formula  space group  theory  result
tetragonal Y4Co4SiGe3  I4mm, No. 107  PBEsol  unit cell volume (24 atoms) 415.6 Å³; volume per atom 17.32 Å³
monoclinic In2NAs  Cm, No. 8  PET-MAD-S 1.6 (machine-learned potential)  unit cell volume 510.5 Å³; number of formula units Z 6; volume per atom 21.27 Å³
monoclinic NiAgSn2  P21/m, No. 11  HSE06  unit cell volume (Z = 2) 153.6 Å³; volume per atom 19.20 Å³
trigonal CrAsBr  P3m1, No. 156  rev-vdW-DF2  unit cell volume 65.36 Å³; number of formula units Z 1